DFT results

Q: What does r2SCAN+rVV10 with HSE06 band edges give for CrN(100) (Fm3̄m) with a HfSiO₄(110) (I4₁/amd) overlayer?
A: The VBO (HfSiO₄ relative to CrN) is -3.55 eV and the CBO (HfSiO₄ relative to CrN) is 2.12 eV.

Q: What does r2SCAN+rVV10 with HSE06 band edges give for LaTaO₄(100) (P2₁/c) with a SrF₂(110) (Fm3̄m) overlayer?
A: The VBO (SrF₂ relative to LaTaO₄) is -2.78 eV and the CBO (SrF₂ relative to LaTaO₄) is 1.30 eV.

Task: estimate the r2SCAN+rVV10 with HSE06 band edges result for R-3m RbTmO2(0001) on R-3m BaSiF6(11-20) (remark: 4f levels left out).
Answer: VBO (RbTmO₂ relative to BaSiF₆) 7.97 eV and CBO (RbTmO₂ relative to BaSiF₆) 2.77 eV

Task: estimate the r2SCAN+rVV10 with HSE06 band edges result for As₂Se₃(010) (P2₁/c) with a BiInO₃(010) (Pna2₁) overlayer.
Answer: VBO (BiInO₃ relative to As₂Se₃) -1.46 eV

Q: What does r2SCAN+rVV10 with HSE06 band edges give for BaZrN₂(001) (P4/nmm) with an InGaP₂(100) (P4̄m2) [zincblende (110)] overlayer?
A: The VBO (InGaP₂ relative to BaZrN₂) is -0.656 eV and the CBO (InGaP₂ relative to BaZrN₂) is -0.859 eV.

Task: estimate the r2SCAN+rVV10 with HSE06 band edges result for BP(110) (F4̄3m) with a CdSnAs₂(101) (I4̄2d) overlayer.
Answer: VBO (CdSnAs₂ relative to BP) 0.62 eV and CBO (CdSnAs₂ relative to BP) -1.14 eV

Q: What does r2SCAN+rVV10 with HSE06 band edges give for GaAs(100) (F4̄3m) with a Ba₂SnO₄(001) (I4/mmm) overlayer?
A: The VBO (Ba₂SnO₄ relative to GaAs) is -3.04 eV and the CBO (Ba₂SnO₄ relative to GaAs) is 0.08 eV.

Task: estimate the r2SCAN+rVV10 with HSE06 band edges result for HfS₂(0001) (P3̄m1) with a MoS₂(0001) (P6₃/mmc) overlayer.
Answer: VBO (MoS₂ relative to HfS₂) 1.12 eV and CBO (MoS₂ relative to HfS₂) 0.716 eV

Task: estimate the r2SCAN+rVV10 with HSE06 band edges result for C(111) (Fd3̄m) with a MgAl₂Se₄(0001) (R3̄m) overlayer.
Answer: VBO (MgAl₂Se₄ relative to C) 0.00326 eV and CBO (MgAl₂Se₄ relative to C) -3.34 eV

Task: estimate the r2SCAN+rVV10 with HSE06 band edges result for Ca₂PI(0001) (R3̄m) with a SiO₂(101) (P4₁2₁2) overlayer.
Answer: VBO (SiO₂ relative to Ca₂PI) -4.30 eV and CBO (SiO₂ relative to Ca₂PI) 0.93 eV

Q: What does r2SCAN+rVV10 with HSE06 band edges give for GdScO₃(100) (Pnma) with a Pr₂O₃(110) (Ia3̄) overlayer (remark: 4f levels left out)?
A: The VBO (Pr₂O₃ relative to GdScO₃) is -0.0267 eV and the CBO (Pr₂O₃ relative to GdScO₃) is -1.26 eV.

Q: What does r2SCAN+rVV10 with HSE06 band edges give for Zn₂PN₃(100) (Cmc2₁) with a ZnO(101̄0) (P6₃mc) overlayer?
A: The VBO (ZnO relative to Zn₂PN₃) is -0.67 eV and the CBO (ZnO relative to Zn₂PN₃) is -2.36 eV.

Q: What does r2SCAN+rVV10 with HSE06 band edges give for Sr₂In₂O₅(100) (Ima2) with a CuGaO₂(011̄2) (R3̄m) overlayer, fit 2?
A: The VBO (CuGaO₂ relative to Sr₂In₂O₅) is 0.984 eV and the CBO (CuGaO₂ relative to Sr₂In₂O₅) is 1.13 eV.

Q: What does r2SCAN+rVV10 with HSE06 band edges give for MgO(100) (Fm3̄m) with a PbTiO₃(100) (Pm3̄m) overlayer?
A: The VBO (PbTiO₃ relative to MgO) is 0.18 eV and the CBO (PbTiO₃ relative to MgO) is -3.80 eV.

Q: What does r2SCAN+rVV10 with HSE06 band edges give for Gd₂Ti₂O₇(100) (Fd3̄m) with a ScN(100) (Fm3̄m) overlayer (remark: 4f levels left out)?
A: The VBO (ScN relative to Gd₂Ti₂O₇) is 2.48 eV and the CBO (ScN relative to Gd₂Ti₂O₇) is -1.09 eV.

Q: What does r2SCAN+rVV10 with HSE06 band edges give for BaMg₂Bi₂(0001) (P3̄m1) with a KDyS₂(0001) (R3̄m) overlayer (remark: 4f levels left out)?
A: The VBO (KDyS₂ relative to BaMg₂Bi₂) is -0.390 eV and the CBO (KDyS₂ relative to BaMg₂Bi₂) is 2.20 eV.

Task: estimate the r2SCAN+rVV10 with HSE06 band edges result for SiC(110) (F4̄3m) with an YNiSb(110) (F4̄3m) overlayer.
Answer: VBO (YNiSb relative to SiC) 1.46 eV and CBO (YNiSb relative to SiC) -0.364 eV

Task: estimate the r2SCAN+rVV10 with HSE06 band edges result for F-43m GaAs(110) on F-43m GaP(110).
Answer: VBO (GaAs relative to GaP) 0.60 eV